Calculated properties

| compound | symmetry | theory | result |
|---|---|---|---|
| Bi2Ge3O9 | P63/m | BEEF-vdW | unit cell volume 452.5 Å³; number of formula units Z 2 |
| NiIrAs | P4/nmm, No. 129 | r2SCAN | unit cell volume 79.62 Å³; number of atoms in the cell 6 |
| LaLuCu<sub>2</sub>O<sub>6</sub> | R32, No. 155 | BEEF-vdW | unit cell volume (hexagonal axes, Z = 3) 347.2 Å³; volume per atom 11.57 Å³ |
| Al<sub>4</sub>NP<sub>2</sub>As | P-4m2, No. 115 | AM05 | unit cell volume 142.6 Å³; number of formula units Z 1 |
| monoclinic Mg₂MnWO₆ | Pc, No. 7 | r2SCAN+U | unit cell volume (Z = 2) 209.6 Å³; volume per atom 10.48 Å³ |
| V3N2 | R-3m | r2SCAN | unit cell volume (hexagonal axes, Z = 3) 147.9 Å³; volume per atom 9.860 Å³ |
| Rb4Au7Sn2 | R-3m | PBEsol | unit cell volume (hexagonal axes, Z = 3) 1161 Å³ |
| Ga4Al2P5Sb | P3m1 | PET-OMat-S (machine-learned potential) | unit cell volume 267.0 Å³; number of atoms in the cell 12 |
| In<sub>2</sub>Ga<sub>3</sub>AlAs<sub>6</sub> | P1, No. 1 | r2SCAN | unit cell volume (Z = 2) 589.7 Å³ |
| Mg2Au8Ga | Immm | r2SCAN | unit cell volume 388.5 Å³; number of formula units Z 2 |
| SrTh<sub>13</sub>RuS<sub>13</sub> | R3, No. 146 | r2SCAN+rVV10 | unit cell volume (hexagonal axes) 1986 Å³; number of atoms in the cell 84; volume per atom 23.64 Å³ |
| Ti2CN4 | P-3m1 | r2SCAN+SOC | unit cell volume (Z = 1) 73.36 Å³; volume per atom 10.48 Å³ |